With r2SCAN+rVV10, we obtain for Tb$_{2}$SmK$_{3}$S$_{6}$ (C2/m) a V/N of 26.0 Å³ per atom.